DFT results

With r²SCAN, we obtain for yttrium scandium aluminum sulfide (YSc2AlS6) in R3 a bulk/shear modulus ratio of 2.34, a longitudinal speed of sound of 6.64 km/s, a speed of sound (transverse waves) of 3.46 km/s, an average elastic wave velocity vm of 3.88 km/s, a Debye temperature of 417 K and a glass limit of κ_lat of 0.99 W/mK.